DFT results

HfNi6Si4 (hafnium nickel silicide) (space group #187) | r2SCAN | elastic stiffness constant C11: 302 GPa | elastic stiffness constant C12: 162 GPa | elastic stiffness constant C13: 152 GPa | elastic stiffness constant C33: 329 GPa | elastic stiffness constant C44: 100 GPa
AgZn2GaS4 (silver zinc gallium sulfide) (space group #121) | r2SCAN | elastic stiffness constant C11: 99.3 GPa | elastic stiffness constant C12: 63.0 GPa | elastic stiffness constant C13: 63.4 GPa | elastic stiffness constant C33: 95.0 GPa | elastic stiffness constant C44: 38.2 GPa | elastic stiffness constant C66: 40.6 GPa
NiO9Se3Sr2 (space group #2) | r2SCAN+U | elastic stiffness constant C24: 6.3 GPa | elastic stiffness constant C25: -1.5 GPa | elastic stiffness constant C26: 3.7 GPa | elastic stiffness constant C34: 1.8 GPa | elastic stiffness constant C35: 2.4 GPa | elastic stiffness constant C36: -4.4 GPa
Sc-Zr-Ni compound ScZr3Ni2 (space group #26) | r2SCAN | elastic stiffness constant C44: 33.9 GPa | elastic stiffness constant C55: 41.0 GPa | elastic stiffness constant C66: 28.7 GPa
Sr-Zn-In compound Sr2Zn5In (space group #63) | r2SCAN | elastic stiffness constant C44: 19.6 GPa | elastic stiffness constant C55: 30.5 GPa | elastic stiffness constant C66: 21.7 GPa
As2Hf2O9 (space group #12) | r2SCAN | elastic stiffness constant C11: 130 GPa | elastic stiffness constant C12: 66.5 GPa | elastic stiffness constant C13: 22.3 GPa | elastic stiffness constant C22: 338 GPa | elastic stiffness constant C23: 49.8 GPa | elastic stiffness constant C33: 138 GPa
Sc2MnGaC (scandium manganese gallium carbide) (space group #123) | r2SCAN | elastic stiffness constant C11: 256 GPa | elastic stiffness constant C12: 24.9 GPa | elastic stiffness constant C13: 47.6 GPa | elastic stiffness constant C33: 232 GPa | elastic stiffness constant C44: 86.3 GPa | elastic stiffness constant C66: 60.1 GPa
Mg-Pd-Cu compound Mg4PdCu2 (space group #166) | r2SCAN | elastic stiffness constant C11: 111 GPa | elastic stiffness constant C12: 57.0 GPa | elastic stiffness constant C13: 40.8 GPa | elastic stiffness constant C33: 101 GPa | elastic stiffness constant C44: 34.0 GPa | elastic stiffness constant C14: -0.8 GPa
La4Ni2GaGe4 (lanthanum nickel gallium germanide) (space group #12) | r2SCAN | elastic stiffness constant C11: 137 GPa | elastic stiffness constant C12: 71.2 GPa | elastic stiffness constant C13: 32.3 GPa | elastic stiffness constant C22: 140 GPa | elastic stiffness constant C23: 46.0 GPa | elastic stiffness constant C33: 123 GPa
BaO7P2Zn (space group #2) | r2SCAN | elastic stiffness constant C45: 4.4 GPa | elastic stiffness constant C46: 3.6 GPa | elastic stiffness constant C56: -1.8 GPa
Ba-Ir-Pd-Al compound Ba2IrPdAl4 (space group #38) | r2SCAN | elastic stiffness constant C11: 107 GPa | elastic stiffness constant C12: 46.3 GPa | elastic stiffness constant C13: 36.2 GPa | elastic stiffness constant C22: 142 GPa | elastic stiffness constant C23: 26.9 GPa | elastic stiffness constant C33: 77.6 GPa
Ni2VSe4 (nickel vanadium selenide) (space group #12) | r2SCAN | elastic stiffness constant C11: 114 GPa | elastic stiffness constant C12: 44.3 GPa | elastic stiffness constant C13: 40.4 GPa | elastic stiffness constant C22: 139 GPa | elastic stiffness constant C23: 56.0 GPa | elastic stiffness constant C33: 152 GPa
Ni10Sn5P3 (nickel tin phosphide) (space group #2) | r2SCAN | elastic stiffness constant C11: 234 GPa | elastic stiffness constant C12: 91.0 GPa | elastic stiffness constant C13: 101 GPa | elastic stiffness constant C22: 239 GPa | elastic stiffness constant C23: 104 GPa | elastic stiffness constant C33: 213 GPa
Cr3NiAs4 (chromium nickel arsenide) (space group #10) | r2SCAN | elastic stiffness constant C11: 159 GPa | elastic stiffness constant C12: 67.2 GPa | elastic stiffness constant C13: 75.1 GPa | elastic stiffness constant C22: 181 GPa | elastic stiffness constant C23: 77.9 GPa | elastic stiffness constant C33: 180 GPa
Sc-Al-Sn compound ScAlSn (space group #63) | r2SCAN | elastic stiffness constant C44: 14.2 GPa | elastic stiffness constant C55: 29.8 GPa | elastic stiffness constant C66: 51.4 GPa
Ba4Co6F19 (barium cobalt fluoride) (space group #5) | r2SCAN+U | elastic stiffness constant C46: -0.5 GPa